First-principles data

Formula & Space group & Method & States at the Fermi level per eV per atom of its element (Ta 5d) & States at the Fermi level per eV per atom of its element (Nb 4d) & States at the Fermi level per eV per atom of its element (Mo 4d) \\
\hline
Mo2 Nb6 Ta1 & C2/m, No. 12 & r2SCAN meta-GGA & 0.81 & 0.96 & 0.65 \\